Simulation summary

We ran r2SCAN on Pb2CaTe3 in Immm, No. 71 and found that its mean atomic volume is 34.3 A^3/atom. We ran r2SCAN on CrMo2Ge in P42/mmc, No. 131 and found that its g(E_F) is 0.52 per eV per atom. We ran r2SCAN+rVV10 on orthorhombic Ni3B(010)/rhombohedral YOF(0001) (remark: this method failed a lab check: work of separation) and found that its work per unit area to separate the interface into two free surfaces is 0.85 J/m². When PbIrBr6 in C2/m is calculated with r2SCAN+rVV10, the EFG V_zz (Pb) is -12.7 ×10²¹ V/m² and the Pb-site field-gradient asymmetry parameter is 0.37. When a neutral missing oxygen atom (Va_O) (4-fold site) in VAlSrO5 in C2/c, No. 15 (vs. pure elements, 32 atoms/cell) is calculated with r2SCAN+rVV10 (remark: doubtful: it includes the strain energy of another functional's geometry), the formation energy E_f is 5.71 eV. We ran r2SCAN on Hf2ScCe3P6 in C2/m, No. 12 and found that its formation energy is -1.63 eV/atom. When ordered InAs0.5P0.5 in I-42d, No. 122 (absolute temperature 300 K) is calculated with r2SCAN+rVV10, the 50% thermal conductivity accumulation frequency is 35 cm⁻¹ and the 90% thermal conductivity accumulation frequency is 62 cm⁻¹. When lanthanum replacing barium (La_Ba) in BaB2Se4 in Cccm, No. 66 (in the growth regime where the defect forms most readily) is calculated with r2SCAN+rVV10 with HSE06 band edges (remark: further charges may be stable), the E_form at the VBM (q = +1) is -0.18 eV. When GaHg3Sr in I4mm, No. 107 (+0.75% axial strain in the [100] direction) is calculated with r2SCAN, the mean atomic volume is 25.5 A^3/atom. We ran r2SCAN+rVV10 on rhombohedral YOF(0001)/tetragonal CuPN2(110) and found that its work per unit area to separate the interface into two free surfaces is 0.67 J/m², its shortest film–substrate distance is 1.67 Å and its interfacial dipole energy is -1.00 eV. We ran rev-vdW-DF2+SOC on CrAs2Se6 in R3, No. 146 ((0001)-plane biaxial strain: +2.4%) and found that its net magnetic moment μ is 0.22 μB/atom. When Sr3NaSbO6 in R-3c, No. 167 is calculated with r2SCAN, the wavenumber of the highest-lying longitudinal polar phonon is 644 cm⁻¹. We ran r2SCAN on the alpha-Y2Si2O7(01-1) surface in P-1, No. 2 (outermost layer 3 O, subsurface O) and found that its surface formation energy is 1.09 J/m². We ran r2SCAN+rVV10 on C19H15NO2S in P-1, No. 2 and found that its energy above the ground-state hull is 204 meV atom⁻¹, its cohesive energy (E_coh) is 5.21 eV/atom and its density is 1.45 g/cm^3. When amorphous Si67Al26P7 oxide is calculated with r2SCAN with HSE06's shift (remark: a learned potential made the glass), the theoretical Tauc-plot optical bandgap is 6.915 eV and the n(633 nm) is 1.470. When Cu3MgY2Ge4 in P-4m2, No. 115 is calculated with r2SCAN, the Y 4d electron count per atom (filled states) is 2.1, the mean energy of the filled yttrium 4d states measured from the Fermi level is -2.80 eV, the Cu 3d electron count per atom (filled states) is 9.7, the mean energy of the filled copper 3d states measured from the Fermi level is -3.66 eV, the Ge 4s electron count per atom (filled states) is 1.5 and the mean energy of the filled germanium 4s states measured from the Fermi level is -8.90 eV. When Nb2Mg3O8 in Cmce, No. 64 is calculated with r2SCAN, the high-frequency dielectric constant ε_∞ is 3.41, the frequency of the lowest Γ-point optical mode is 104 cm⁻¹ and the highest phonon frequency at Γ with the non-analytical term correction is 891 cm⁻¹. We ran r2SCAN+rVV10 on glassy germanium-tellurium-selenium (5 at.% Ge, 80 at.% Te and 15 at.% Se) (remark: a learned potential made the glass) and found that its density is 5.51 g/cm^3. We ran r2SCAN shifted to the HSE06 gap with spin–orbit coupling on LuAgTe2 in P-3m1 and found that its n_o(589 nm) is 4.23 and its RI at 589 nm (along c) is 3.90. As measured, Cr (Im-3m) has a Debye temperature of 630 K (low-temperature value). When bcc Cr is calculated with r2SCAN, the frequency of the highest phonon mode is 308 cm⁻¹, the phonon band centre is 236 cm⁻¹, the θ_D (from mean phonon frequency) is 453 K, the maximum phonon gap is 0 cm⁻¹, the zero-point energy is 43.9 meV atom⁻¹ and the isochoric specific heat capacity (298 K) is 0.430 J/g·K. When BaAl2S4 in Cccm (at 300 K) is calculated with r2SCAN+rVV10, the cubic force at classical thermal amplitudes (% of harmonic) is 17, the percentage contribution of four-phonon processes to the scattering of heat-carrying phonons is 7 and the percentage contribution of tunneling to thermal conductivity is 3. When NiTa2Se7 in C2/m, No. 12 is calculated with r2SCAN with spin–orbit coupling (remark: The undoped crystal's own electrons and holes change the coefficient by 10 μV/K or more up to 10²⁰ per cm³ at 300 K, up to 10²¹ at 600 K and up to 10²¹ at 900 K, and the second set's often at heavier doping and lower temperature too. Those values, of which some even have their sign reversed, hang on the overlap, and on giving electrons and holes the same relaxation time. r2SCAN can close a real gap. HSE06 gives these bands no gap), the number density of carriers of each sign without doping at room temperature is 2.4e+20 per cm³, the number density of carriers of each sign without doping at 600 K is 2.9e+20 per cm³ and the number density of carriers of each sign without doping at 900 K is 3.6e+20 per cm³. We ran SG4 on SnPdTe2 in R-3m, No. 166 and found that its mean atomic volume is 24.5 A^3/atom. When BiInCo2Nb2 in I-42d, No. 122 (temperature: 900, bands: hse06, carriers: electrons, doping: 19) is calculated with AMSET without the carriers' screening of phonons (r2SCAN's bands fitted to HSE06's, with spin-orbit coupling), the AMSET thermopower at n = 10¹⁹ cm⁻³ and T = 900 K is -527 uV/K, the n-type PF_max at 900 K calculated with AMSET is 56.8 μW/(cm K²), the n-type PF_max at 900 K (AMSET, best axis) is 68.5 μW/(cm K²), the AMSET n-type PF_best/PF_worst at 900 K and the optimal doping for the best axis is 2.0 and the peak n-type ZT at 900 K with an assumed lattice thermal conductivity is 2.00.